Computed values

formula	space group	theory	mean atomic volume [Å3/atom]
ZrFe₄Ge₂	Pnnm	r²SCAN	14
CoPd₅Se	P4/mmm	r²SCAN	16